Computed values

| Compound | Symmetry | Theory | Remark | Result |
|---|---|---|---|---|
| CuKSe₃Th | Cmcm | r2SCAN | - | net magnetic moment 0.00 μB per formula unit |
| La2NiSnO6 | P21/c | r2SCAN | - | total spin moment 0.00 μB per formula unit |
| Cu₂EuGa₂ | P4/nmm | HSE06 | another spin order may be lower | total magnetic moment per formula unit 7.35 μB |
| Ca₂InN₄P | Pmn2₁ | r2SCAN | - | net magnetic moment 0.00 μB/formula unit |
| NaAg3Bi2O6 | C2 | HSE06 | - | M_tot 0.00 μB per formula unit |
| RuTeTi | F4̄3m | PBEsol | - | magnetic moment 0.00 μB/formula unit |
| CdMnPuO6 | P-31c | r2SCAN+U | - | total spin moment 5.00 μB per formula unit |
| UNi6Ge6 | P6/mmm | PBEsol+SOC | another spin order may be lower | net moment 2.18 μB/formula unit |
| MgNi₅ | Cmmm | LDA | - | magnetic moment 1.88 μB per formula unit |
| AlAu₆Si | P2/c | r2SCAN | - | magnetic moment per formula unit 0.00 μB |
| FeH₆LiTi | F4̄3m | r2SCAN | - | total spin moment per formula unit 1.00 μB |
| F₆IrLiRb | P312 | PBEsol | another spin order may be lower | magnetic moment 1.00 μB per formula unit |
| AlB2-type B₂U | - | r2SCAN | - | net moment 1.20 μB/formula unit |
| BaCeP₂ | R3̄m | r2SCAN | - | magnetic moment 0.00 μB/formula unit |
| Th2IrTe | P63/mmc | PBE | - | total magnetic moment 0.00 μB per formula unit |
| N₂SrTi | P2₁/c | r2SCAN | - | total magnetic moment per formula unit 0.00 μB |
| CaCuLiSi₂ | I4̄m2 | r2SCAN | - | total magnetic moment per formula unit 0.00 μB |
| CaIn₅Ir | P4/mmm | r2SCAN | - | net moment m per formula unit 0.00 μB |
| Cu₂MnNi | P4/mmm | r2SCAN | - | magnetic moment per formula unit 4.77 μB |
| B₈Nb₇O₃₂Re | I4̄2m | r2SCANh | - | net magnetic moment 0.00 μB per formula unit |
| MgSc2O4 | Cmc21 | r2SCAN | - | magnetic moment 0.00 μB/formula unit |
| C₃In₂S₆Zr₆ | R3̄ | r2SCAN | - | total spin moment 0.00 μB per formula unit |
| AgFeSe₂ | R3m | r2SCAN+rVV10 | - | total magnetic moment per formula unit 0.00 μB |
| InN₃₅Si₁₄Ta₈W₆ | P6̄ | PBEsol | - | magnetic moment per formula unit 0.00 μB |
| Ca₂Cl₃F | C2/c | r2SCAN+rVV10 | - | total magnetic moment per formula unit 0.00 μB |
| KGaAl | P4/nmm | r2SCAN | - | total magnetic moment 0.00 μB/formula unit |
| Cd₈SSb₁₅Si₈ | C2 | HSEsol | - | total magnetic moment 0.00 μB/formula unit |
| Hf₄Nb₂O₁₃ | P1 | r2SCAN+rVV10 | - | magnetic moment per formula unit 0.00 μB |
| Ac₃Ag₃As₄ | I4̄3d | r2SCAN | - | total spin moment 0.00 μB per formula unit |
| C₆H₁₄CuN₂O₅ | C2/c | r2SCAN+rVV10 | - | total magnetic moment per formula unit 0.00 μB |
| Cu₁₃O₇ | C2/m | r2SCAN+U+rVV10 | - | M_tot 0.00 μB per formula unit |
| MgF2 | Pbcn | r2SCAN | - | total magnetic moment 0.00 μB/formula unit |